Computed values

DFT (PBEsol) run on CsTlTcFCl5 (P42mc, tetragonal) finished: cell volume V = 464.7 Å³, number of formula units Z = 2, volume per atom = 25.81 Å³
DFT (PBEsol) run on PtNi3GeSi3 (Pm) finished: cell volume V (8 atoms) = 103.4 Å³
r2SCAN meta-GGA run on NaFeSe2 (I-42d) finished: cell volume V = 423.4 Å³, number of formula units Z = 4
r2SCAN meta-GGA run on Ru2WO6 (P-421m, tetragonal) finished: cell volume V = 193.7 Å³, number of formula units Z = 2, volume per atom = 10.76 Å³